Computed values

Cu8Al2Ge in C2/m | r2SCAN meta-GGA | distance to the convex hull 42 meV per atom | atomization energy per atom 3.94 eV atom⁻¹ | Fermi-level density of states 0.26 per eV per atom | bare Sommerfeld coefficient 6.7 mJ/(mol K²) | ρ<sub>calc</sub> 7.82 g/cm3